First-principles data

Q: What does r2SCAN meta-GGA give for Rh7Ir3 in C2/m, No. 12?
A: The interband ε2 (0.5 eV) is 131, the interband ε2 (0.75 eV) is 70, the interband ε2 (1 eV) is 55, the interband ε2 (1.25 eV) is 50, the interband ε2 (1.5 eV) is 48 and the interband ε2 (2 eV) is 35.

Task: estimate the r2SCAN meta-GGA result for Zr3PtGa3 in C2/m, No. 12.
Answer: interband ε2 (3 eV) 13 and interband ε2 (5 eV) 10

Task: estimate the r2SCAN meta-GGA result for YMg2Ni2 in I4/mmm, No. 139.
Answer: interband ε2 (3 eV) 10 and interband ε2 (5 eV) 4.2

Task: estimate the r2SCAN meta-GGA result for NbRhZn2 in Pmmn, No. 59.
Answer: interband ε2 (3 eV) 15 and interband ε2 (5 eV) 12

Task: estimate the r2SCAN meta-GGA result for ScCu4Si2 in R-3m, No. 166.
Answer: interband ε2 (3 eV) 13 and interband ε2 (5 eV) 9.9

Q: What does r2SCAN meta-GGA give for Sc3Au2In3 in P-62m, No. 189?
A: The interband ε2 (0.5 eV) is 67, the interband ε2 (0.75 eV) is 42, the interband ε2 (1 eV) is 46, the interband ε2 (1.25 eV) is 35, the interband ε2 (1.5 eV) is 26 and the interband ε2 (2 eV) is 18.

Q: What does r2SCAN meta-GGA give for CmAuAl4Ge2 in R-3m?
A: The interband ε2 (3 eV) is 19 and the interband ε2 (5 eV) is 11.

Task: estimate the r2SCAN meta-GGA result for Y3NbAl8 in R3m, No. 160.
Answer: interband ε2 (0.5 eV) 56, interband ε2 (0.75 eV) 46, interband ε2 (1 eV) 32, interband ε2 (1.25 eV) 33, interband ε2 (1.5 eV) 35 and interband ε2 (2 eV) 30

Q: What does r2SCAN meta-GGA give for La2Au4ZnGa3 in P-4m2, No. 115?
A: The interband ε2 (0.5 eV) is 87, the interband ε2 (0.75 eV) is 46, the interband ε2 (1 eV) is 29, the interband ε2 (1.25 eV) is 23, the interband ε2 (1.5 eV) is 20 and the interband ε2 (2 eV) is 16.

Task: estimate the r2SCAN+rVV10 result for Y3P2Te in P63/mmc, No. 194.
Answer: interband ε2 (0.5 eV) 0.00, interband ε2 (0.75 eV) 0.59, interband ε2 (1 eV) 8.1, interband ε2 (1.25 eV) 21, interband ε2 (1.5 eV) 8.8 and interband ε2 (2 eV) 4.9

Q: What does r2SCAN meta-GGA give for Ca2PdGe3 in P6/mmm?
A: The interband ε2 (0.5 eV) is 24, the interband ε2 (0.75 eV) is 17, the interband ε2 (1 eV) is 12, the interband ε2 (1.25 eV) is 11, the interband ε2 (1.5 eV) is 11 and the interband ε2 (2 eV) is 12.

Task: estimate the r2SCAN meta-GGA result for CaNiZn in Pnma, No. 62.
Answer: interband ε2 (3 eV) 8.4 and interband ε2 (5 eV) 2.9

Q: What does r2SCAN meta-GGA give for PdPtCu3 in C2/m, No. 12?
A: The interband ε2 (0.5 eV) is 51, the interband ε2 (0.75 eV) is 42, the interband ε2 (1 eV) is 40, the interband ε2 (1.25 eV) is 39, the interband ε2 (1.5 eV) is 29 and the interband ε2 (2 eV) is 18.

Task: estimate the r2SCAN meta-GGA result for Zr3Al2 in P42/mnm.
Answer: interband ε2 (3 eV) 14 and interband ε2 (5 eV) 8.5

Q: What does r2SCAN meta-GGA give for Mg3PdGa12 in P4/mmm, No. 123?
A: The interband ε2 (3 eV) is 9.6 and the interband ε2 (5 eV) is 3.2.

Task: estimate the r2SCAN meta-GGA result for Ba2Pt2In in C2/c.
Answer: interband ε2 (3 eV) 7.8 and interband ε2 (5 eV) 5.7

Task: estimate the r2SCAN meta-GGA result for Ba3Pd2Ag4 in C2/m.
Answer: interband ε2 (3 eV) 7.5 and interband ε2 (5 eV) 3.5

Q: What does r2SCAN meta-GGA give for In5Sn2Bi in Pbam, No. 55?
A: The interband ε2 (0.5 eV) is 167, the interband ε2 (0.75 eV) is 104, the interband ε2 (1 eV) is 70, the interband ε2 (1.25 eV) is 52, the interband ε2 (1.5 eV) is 38 and the interband ε2 (2 eV) is 26.

Q: What does r2SCAN meta-GGA give for BaPdGaAl in R3m, No. 160?
A: The interband ε2 (0.5 eV) is 59, the interband ε2 (0.75 eV) is 32, the interband ε2 (1 eV) is 17, the interband ε2 (1.25 eV) is 12, the interband ε2 (1.5 eV) is 8.5 and the interband ε2 (2 eV) is 6.5.

Q: What does r2SCAN meta-GGA give for Sc4Ni2PtCu in R-3m, No. 166?
A: The interband ε2 (0.5 eV) is 98, the interband ε2 (0.75 eV) is 31, the interband ε2 (1 eV) is 18, the interband ε2 (1.25 eV) is 13, the interband ε2 (1.5 eV) is 9.5 and the interband ε2 (2 eV) is 7.0.

Task: estimate the r2SCAN meta-GGA result for La2CuGa3Al4 in P-4m2, No. 115.
Answer: interband ε2 (0.5 eV) 75, interband ε2 (0.75 eV) 51, interband ε2 (1 eV) 47, interband ε2 (1.25 eV) 38, interband ε2 (1.5 eV) 31 and interband ε2 (2 eV) 27

Q: What does r2SCAN meta-GGA give for Mg4TaRh5 in P4/mmm, No. 123?
A: The interband ε2 (0.5 eV) is 97, the interband ε2 (0.75 eV) is 53, the interband ε2 (1 eV) is 31, the interband ε2 (1.25 eV) is 28, the interband ε2 (1.5 eV) is 21 and the interband ε2 (2 eV) is 15.

Q: What does r2SCAN meta-GGA give for Pt2B in Pnnm?
A: The interband ε2 (3 eV) is 14 and the interband ε2 (5 eV) is 14.

Q: What does r2SCAN meta-GGA give for ordered Mg0.75Zn0.25Au in P4/mmm, No. 123?
A: The interband ε2 (0.5 eV) is 66, the interband ε2 (0.75 eV) is 28, the interband ε2 (1 eV) is 22, the interband ε2 (1.25 eV) is 25, the interband ε2 (1.5 eV) is 32 and the interband ε2 (2 eV) is 14.